Sr4YN3 in R-3m, rhombohedral
functional: r2SCAN meta-GGA
magnetic moment per formula unit: 0.00 μB

BaLa2Si2O8 in C2/c, monoclinic
functional: r2SCAN meta-GGA
total magnetic moment: 0.00 μB per formula unit

Lu3Co11B4 in P6/mmm
functional: r2SCAN meta-GGA
remark: the magnetic order is undecided
total magnetic moment: 10.56 μB per formula unit

K2FeF5 in P4/mmm, tetragonal
functional: HSE06 hybrid DFT
total magnetic moment: 0.00 μB/formula unit

VWNi6 in Pmm2, orthorhombic
functional: r2SCAN meta-GGA
total spin moment: 0.00 μB/formula unit

Ag2CoMnO4 in I-4m2, tetragonal
functional: DFT (PBEsol)
remark: another spin order may be lower
magnetic moment: 5.74 μB/formula unit

W2GaGeSi2 in Aem2, orthorhombic
functional: r2SCAN meta-GGA
total magnetic moment: 0.00 μB per formula unit

CaBe2N2 in I4/mmm, tetragonal
functional: r2SCAN meta-GGA
total spin moment: 0.00 μB per formula unit

Mn3WO6 in R-3
functional: DFT-LDA
remark: not the ground state
total magnetic moment: 15.0 μB/formula unit

RbNb3Sn2Bi2 in R-3m, rhombohedral
functional: r2SCAN meta-GGA
magnetic moment per formula unit: 0.00 μB

Ce3Tl in Pm-3m
functional: DFT (PBEsol)
magnetic moment per formula unit: 2.31 μB

RbGa(SeO4)2 in P321
functional: r²SCAN+rVV10
net magnetic moment: 0.00 μB per formula unit